Calculated properties

Bi₂S₃Sb₂Te₃ (P2/m, No. 10) by HSE06+D3 -> unit cell volume 298.2 Å³, number of atoms in the cell 10